We ran AMSET (on r2SCAN's bands) on Sr2CeS4 (Pbam) and found that its electron mobility in the photodiode is 0.2 cm2/V·s and its mobility μ$_{p}$ of holes in the photodiode material is 2.3 cm2/V·s.